DFT results

r2SCAN+rVV10 gives NbNiSe5 (space group Cmcm) an ω_p of 3.06 eV, a √⟨v_F²⟩ of 5.98 ×10⁵ m/s, an electrical resistivity times electron MFP of 33.3 ×10⁻¹⁶ Ω m², a smallest intraband plasma frequency of 0.80 eV, a highest plasma frequency ω_p in any direction of 4.44 eV and a resistivity–mean free path product along the best axis of 17.0 ×10⁻¹⁶ Ω m².

r2SCAN+rVV10 gives LaPdSb3 (space group Pbcm) an ω_p of 3.11 eV, a √⟨v_F²⟩ of 6.73 ×10⁵ m/s, an electrical resistivity times electron MFP of 38.1 ×10⁻¹⁶ Ω m², a smallest intraband plasma frequency of 0.86 eV, a highest plasma frequency ω_p in any direction of 3.84 eV and a resistivity–mean free path product along the best axis of 24.6 ×10⁻¹⁶ Ω m².

r²SCAN predicts that YSc4Pt5 (space group P4/mmm) has an ω_p of 5.55 eV, a √⟨v_F²⟩ of 6.71 ×10⁵ m/s, an electrical resistivity times electron MFP of 11.4 ×10⁻¹⁶ Ω m², a smallest intraband plasma frequency of 2.71 eV, a highest plasma frequency ω_p in any direction of 6.52 eV and a resistivity–mean free path product along the best axis of 8.53 ×10⁻¹⁶ Ω m².

r²SCAN predicts that LaPdCuGe2 (space group I-4m2) has an ω_p of 5.42 eV, a √⟨v_F²⟩ of 7.69 ×10⁵ m/s, an electrical resistivity times electron MFP of 13.3 ×10⁻¹⁶ Ω m², a smallest intraband plasma frequency of 4.84 eV, a highest plasma frequency ω_p in any direction of 6.43 eV and a resistivity–mean free path product along the best axis of 9.67 ×10⁻¹⁶ Ω m².

r²SCAN gives Ca3Au2Sn (space group P4/mmm) an ω_p of 5.88 eV, a √⟨v_F²⟩ of 8.73 ×10⁵ m/s, an electrical resistivity times electron MFP of 13.1 ×10⁻¹⁶ Ω m², a smallest intraband plasma frequency of 4.28 eV, a highest plasma frequency ω_p in any direction of 6.53 eV and a resistivity–mean free path product along the best axis of 10.4 ×10⁻¹⁶ Ω m².

r²SCAN predicts that HfCu4Si2 (space group P42/mnm) has an ω_p of 4.29 eV, a √⟨v_F²⟩ of 5.49 ×10⁵ m/s, an electrical resistivity times electron MFP of 16.2 ×10⁻¹⁶ Ω m², a smallest intraband plasma frequency of 4.22 eV, a highest plasma frequency ω_p in any direction of 4.44 eV and a resistivity–mean free path product along the best axis of 15.2 ×10⁻¹⁶ Ω m².

r²SCAN predicts that Ti6AuZn (space group Pm-3) has an ω_p of 2.45 eV, a √⟨v_F²⟩ of 1.88 ×10⁵ m/s and an electrical resistivity times electron MFP of 16.4 ×10⁻¹⁶ Ω m².

r²SCAN gives LaIrCuZn (space group R3m) an ω_p of 4.11 eV, a √⟨v_F²⟩ of 4.84 ×10⁵ m/s, an electrical resistivity times electron MFP of 15.8 ×10⁻¹⁶ Ω m², a smallest intraband plasma frequency of 3.20 eV, a highest plasma frequency ω_p in any direction of 4.49 eV and a resistivity–mean free path product along the best axis of 13.8 ×10⁻¹⁶ Ω m².

r²SCAN predicts that Sr2BiIrO6 (space group P21/c) has an ω_p of 1.22 eV, a √⟨v_F²⟩ of 1.83 ×10⁵ m/s, an electrical resistivity times electron MFP of 61.9 ×10⁻¹⁶ Ω m², a smallest intraband plasma frequency of 1.14 eV, a highest plasma frequency ω_p in any direction of 1.27 eV and a resistivity–mean free path product along the best axis of 57.6 ×10⁻¹⁶ Ω m².

r²SCAN predicts that Ti4SbAsN2 (space group P-6m2) has an ω_p of 3.92 eV, a √⟨v_F²⟩ of 3.87 ×10⁵ m/s, an electrical resistivity times electron MFP of 13.9 ×10⁻¹⁶ Ω m², a smallest intraband plasma frequency of 3.78 eV, a highest plasma frequency ω_p in any direction of 3.99 eV and a resistivity–mean free path product along the best axis of 12.9 ×10⁻¹⁶ Ω m².

r²SCAN predicts that BaPd4BiAs2 (space group P4/mmm) has an ω_p of 4.43 eV, a √⟨v_F²⟩ of 5.60 ×10⁵ m/s, an electrical resistivity times electron MFP of 14.4 ×10⁻¹⁶ Ω m², a smallest intraband plasma frequency of 1.58 eV, a highest plasma frequency ω_p in any direction of 5.31 eV and a resistivity–mean free path product along the best axis of 10.1 ×10⁻¹⁶ Ω m².

r²SCAN predicts that L12 LaPb3 has an ω_p of 6.44 eV, a √⟨v_F²⟩ of 8.58 ×10⁵ m/s and an electrical resistivity times electron MFP of 11.3 ×10⁻¹⁶ Ω m².

r²SCAN gives Ti2NiIr9 (space group P4/mmm) an ω_p of 4.68 eV, a √⟨v_F²⟩ of 3.60 ×10⁵ m/s, an electrical resistivity times electron MFP of 9.18 ×10⁻¹⁶ Ω m², a smallest intraband plasma frequency of 3.67 eV, a highest plasma frequency ω_p in any direction of 5.11 eV and a resistivity–mean free path product along the best axis of 7.84 ×10⁻¹⁶ Ω m².

r²SCAN gives Ti2Pt8Ge (space group Immm) an ω_p of 2.04 eV, a √⟨v_F²⟩ of 3.52 ×10⁵ m/s, an electrical resistivity times electron MFP of 49.0 ×10⁻¹⁶ Ω m², a smallest intraband plasma frequency of 1.87 eV, a highest plasma frequency ω_p in any direction of 2.33 eV and a resistivity–mean free path product along the best axis of 34.3 ×10⁻¹⁶ Ω m².

r2SCAN+rVV10 predicts that Td-NbIrTe4 (space group Pmn21) has an ω_p of 1.07 eV, a √⟨v_F²⟩ of 2.74 ×10⁵ m/s, an electrical resistivity times electron MFP of 129 ×10⁻¹⁶ Ω m², a smallest intraband plasma frequency of 0.60 eV, a highest plasma frequency ω_p in any direction of 1.54 eV and a resistivity–mean free path product along the best axis of 63.9 ×10⁻¹⁶ Ω m².

r²SCAN gives ScRh2Sb (space group Fm-3m) an ω_p of 4.28 eV, a √⟨v_F²⟩ of 3.59 ×10⁵ m/s and an electrical resistivity times electron MFP of 10.2 ×10⁻¹⁶ Ω m².

r²SCAN gives CuAm3GeS7 (space group P63) an ω_p of 0.27 eV, a √⟨v_F²⟩ of 0.46 ×10⁵ m/s, an electrical resistivity times electron MFP of 372 ×10⁻¹⁶ Ω m², a smallest intraband plasma frequency of 0.20 eV, a highest plasma frequency ω_p in any direction of 0.37 eV and a resistivity–mean free path product along the best axis of 219 ×10⁻¹⁶ Ω m².

r²SCAN predicts that Cu3Al2 (space group R-3m) has an ω_p of 7.45 eV, a √⟨v_F²⟩ of 12.8 ×10⁵ m/s, an electrical resistivity times electron MFP of 11.5 ×10⁻¹⁶ Ω m², a smallest intraband plasma frequency of 6.93 eV, a highest plasma frequency ω_p in any direction of 7.69 eV and a resistivity–mean free path product along the best axis of 10.8 ×10⁻¹⁶ Ω m².

r²SCAN gives YMgPd6 (space group P4/mmm) an ω_p of 4.42 eV, a √⟨v_F²⟩ of 3.72 ×10⁵ m/s, an electrical resistivity times electron MFP of 11.5 ×10⁻¹⁶ Ω m², a smallest intraband plasma frequency of 4.18 eV, a highest plasma frequency ω_p in any direction of 4.53 eV and a resistivity–mean free path product along the best axis of 11.2 ×10⁻¹⁶ Ω m².

r²SCAN gives CaMg2Ga6 (space group P6/mmm) an ω_p of 6.74 eV, a √⟨v_F²⟩ of 10.0 ×10⁵ m/s, an electrical resistivity times electron MFP of 11.5 ×10⁻¹⁶ Ω m², a smallest intraband plasma frequency of 5.59 eV, a highest plasma frequency ω_p in any direction of 8.59 eV and a resistivity–mean free path product along the best axis of 7.59 ×10⁻¹⁶ Ω m².

r²SCAN predicts that CaPt6Ga12 (space group R-3m) has an ω_p of 2.17 eV, a √⟨v_F²⟩ of 4.45 ×10⁵ m/s, an electrical resistivity times electron MFP of 50.8 ×10⁻¹⁶ Ω m², a smallest intraband plasma frequency of 2.13 eV, a highest plasma frequency ω_p in any direction of 2.19 eV and a resistivity–mean free path product along the best axis of 50.3 ×10⁻¹⁶ Ω m².

r²SCAN predicts that ZrPd14Ag (space group P4/mmm) has an ω_p of 4.39 eV, a √⟨v_F²⟩ of 3.49 ×10⁵ m/s, an electrical resistivity times electron MFP of 10.7 ×10⁻¹⁶ Ω m², a smallest intraband plasma frequency of 3.78 eV, a highest plasma frequency ω_p in any direction of 4.67 eV and a resistivity–mean free path product along the best axis of 9.84 ×10⁻¹⁶ Ω m².

r²SCAN gives LuZnSn2 (space group P4/nmm) an ω_p of 5.55 eV, a √⟨v_F²⟩ of 8.45 ×10⁵ m/s, an electrical resistivity times electron MFP of 14.3 ×10⁻¹⁶ Ω m², a smallest intraband plasma frequency of 4.39 eV, a highest plasma frequency ω_p in any direction of 6.04 eV and a resistivity–mean free path product along the best axis of 12.5 ×10⁻¹⁶ Ω m².

r²SCAN predicts that Fe2Co3Al (space group Cmmm) has an ω_p of 5.51 eV, a √⟨v_F²⟩ of 8.88 ×10⁵ m/s, an electrical resistivity times electron MFP of 14.8 ×10⁻¹⁶ Ω m², a smallest intraband plasma frequency of 5.33 eV, a highest plasma frequency ω_p in any direction of 5.78 eV and a resistivity–mean free path product along the best axis of 13.7 ×10⁻¹⁶ Ω m².